First-principles data

r2SCAN+rVV10 run on PuHo3Cs3S8 in R-3m, #166 finished: effective density of valence states at 300 K = 7.3e+19 per cm³, distance to the next valence band of its spin = 0.00 eV, distance to the valence top of the other spin = 0.42 eV
r²SCAN run on NbEu2Li3N4 in C2/c, #15 finished: effective density of valence states at 300 K = 1.9e+21 per cm³, distance to the next valence band of its spin = 0.00 eV, distance to the valence top of the other spin = 2.38 eV